Formula  Space group  Theory  Result
Ti2InGa  P4/mmm  optB86b-vdW  unit cell volume (4 atoms) 68.20 Å³
manganese carbodiimide  R-3m  PBEsol  cell volume (hexagonal axes, 12 atoms) 130.1 Å³
CuAsTe  P-3m1  HISS+SOC  volume of the conventional unit cell 149.2 Å³; number of formula units Z 2; volume per atom 24.87 Å³
Rh2CuAl8  C2/m  AM05  unit cell volume (Z = 2) 328.2 Å³
In3GaAs4  Cm  PBEsol  volume of the unit cell 428.1 Å³; number of atoms in the cell 16; volume per atom 26.75 Å³
PtAg3  Pm-3m  SG4  volume of the unit cell 64.34 Å³; number of formula units Z 1
CaNiCl5  C2/c  PBEsol  volume of the unit cell 621.5 Å³; number of formula units Z 4; volume per atom 22.20 Å³
NiSn  Pm-3m  SevenNet-l3i5 (machine-learned potential)  conventional cell volume 33.02 Å³; number of atoms in the cell 2
C6H13InO3  P1  r²SCAN+rVV10  volume of the conventional unit cell 437.9 Å³; number of formula units Z 2
ScAlB10N12  Imm2  PET-OMAD-S+D3(BJ) (machine-learned potential)  unit-cell volume 440.5 Å³; number of atoms in the cell 48
YInAl2N4  P2/m  PET-MAD-S 1.6 (machine-learned potential)  unit cell volume 86.69 Å³; number of atoms in the cell 8
aluminum niobate  P-4m2  PET-OMat-S (machine-learned potential)  volume of the unit cell (6 atoms) 61.52 Å³; volume per atom 10.25 Å³
YbPdAu4  F-43m  r2SCAN  cell volume 459.5 Å³; number of formula units Z 4; volume per atom 19.15 Å³
Ag2HgGeTe3S  P1  r2SCAN  unit cell volume 237.5 Å³; number of formula units Z 1
Ba2Ca2BiSbO  I4mm  r²SCAN+rVV10  unit cell volume 427.0 Å³; number of formula units Z 2; volume per atom 30.50 Å³
InAlSb2  P3m1  PBE  unit cell volume 131.6 Å³; number of atoms in the cell 4; volume per atom 32.89 Å³
scandium tantalate  Cmc21  r2SCAN  volume of the conventional unit cell 304.8 Å³; number of formula units Z 4; volume per atom 12.70 Å³
ZrSe2Br2  C2/m  r²SCAN+D3(BJ)  volume of the unit cell (20 atoms) 551.5 Å³; volume per atom 27.57 Å³
AgCu2RuF8  P-1  r²SCAN+U  conventional cell volume 156.6 Å³; number of atoms in the cell 12
Fe2Mn7  P-62m  r2SCAN  unit-cell volume (Z = 1) 93.11 Å³; volume per atom 10.35 Å³
TaCCl  Pmmn  r²SCAN+D4  volume of the conventional unit cell (Z = 2) 111.8 Å³
WHfTiO6  P1  HSE06  unit cell volume 188.3 Å³; number of formula units Z 1
ScZrV2P2  I4mm  HSE06  unit cell volume 181.4 Å³; number of formula units Z 2
Ni2C6P2O9  P-43m  r²SCAN+rVV10  unit cell volume 676.4 Å³; number of atoms in the cell 38
CaPt3O6  Cmmm  vdW-DF  unit cell volume 254.5 Å³; number of formula units Z 2
AgMn2FeSe4  I-42m  r2SCAN  volume of the unit cell 388.0 Å³; number of atoms in the cell 16
CuAu-ordered InGaSb2  -  PBE+D3(BJ)  conventional cell volume (4 atoms) 128.8 Å³
copper(II) iodide  P4/mmm  LDA  unit cell volume (Z = 1) 108.0 Å³
Cs2TiIBr4Cl  I4mm  PBEsol  unit cell volume 619.0 Å³; number of formula units Z 2
CaLaIrRuSn2  Pmm2  PBEsol  cell volume V (Z = 1) 141.4 Å³; volume per atom 23.56 Å³
SnSi7  R3m  PBEsol  unit-cell volume (hexagonal axes) 518.5 Å³; number of formula units Z 3
AsMnO3  I4mm  rev-vdW-DF2  cell volume V (20 atoms) 237.0 Å³